Task: estimate the DFT (PBEsol) result for tetragonal ZrTiAgCu (P4mm).
Answer: unit cell volume (Z = 1) 66.53 Å³ and volume per atom 16.63 Å³

Q: What does LAK give for rhombohedral YInN₂ (R-3m)?
A: The unit cell volume (hexagonal axes) is 167.8 Å³ and the number of atoms in the cell is 12.

Task: estimate the r2SCAN+rVV10 result for NbTe2I2 (P-1).
Answer: unit cell volume 335.0 Å³ and number of formula units Z 2

Q: What does r2SCAN+U give for rhombohedral Fe(SO₄)₂ (R3)?
A: The unit cell volume (hexagonal axes, Z = 9) is 1343 Å³ and the volume per atom is 13.57 Å³.

Task: estimate the r2SCAN+D3(BJ)-ATM result for HfTiO4 (P21/c).
Answer: unit cell volume (12 atoms) 136.8 Å³

Task: estimate the r2SCAN+rVV10 result for Hf2CBr2 (R-3m).
Answer: unit cell volume (hexagonal axes, 15 atoms) 292.3 Å³ and volume per atom 19.49 Å³

Q: What does PBE0 give for monoclinic InAl₂GaBAs₅ (Cm)?
A: The unit cell volume (Z = 2) is 434.5 Å³.

Task: estimate the r2SCAN+U result for monoclinic Ni₃TiO₅ (C2/m).
Answer: unit cell volume (Z = 4) 364.7 Å³

Q: What does DFT (PBE) give for rhombohedral silicon carbide (SiC) (R-3m)?
A: The unit cell volume (hexagonal axes, 12 atoms) is 133.1 Å³ and the volume per atom is 11.09 Å³.

Q: What does PET-OMat-S (machine-learned potential) give for trigonal AlBN₂ (P3m1)?
A: The unit cell volume is 33.44 Å³, the number of atoms in the cell is 4 and the volume per atom is 8.361 Å³.

Task: estimate the r2SCAN+U result for RbCoAsF6 (P1).
Answer: unit cell volume 318.8 Å³ and number of atoms in the cell 18

Q: What does TPSS give for aluminum (Al)?
A: The unit cell volume is 64.54 Å³, the number of atoms in the cell is 4 and the volume per atom is 16.13 Å³.

Task: estimate the MACE-MPA-0 (machine-learned potential) result for tetragonal LaSiGeTaO₈ (I-4m2).
Answer: unit cell volume (Z = 2) 303.4 Å³

Q: What does DFT (PBEsol) give for trigonal Y₃ScC₂S₂ (P3m1)?
A: The unit cell volume (Z = 1) is 141.2 Å³.

Q: What does DFT (PBEsol) give for monoclinic HfSi₄C₅ (Cm)?
A: The unit cell volume is 224.9 Å³ and the number of atoms in the cell is 20.

Q: What does PET-OMat-S (machine-learned potential) give for monoclinic Cd₄Mg₄Se₃Te₅ (Pm)?
A: The unit cell volume is 522.0 Å³, the number of formula units Z is 1 and the volume per atom is 32.63 Å³.